Calculated properties

SiGe3O8 [P1] was studied in HSE06 hybrid DFT, where its cell volume V equals 205.8 Å³, its number of formula units Z equals 1 and its volume per atom equals 17.15 Å³.